| Crystal | Symmetry | Method | Shear modulus of elasticity [GPa] | Young modulus [GPa] | Poisson's coefficient ν | Density [g/cm3] | Hydrostatic bulk modulus [GPa] | Elastic anisotropy (universal index) |
|---|---|---|---|---|---|---|---|---|
| Zr5Bi3N | P63/mcm | r2SCAN meta-GGA | 47.9 | 125 | 0.31 | 9.66 | 109 | 0.10 |
| PrAg2Si2 | I4/mmm, #139 | r2SCAN meta-GGA | 60.9 | 152 | 0.25 | 7.09 | 101 | 0.21 |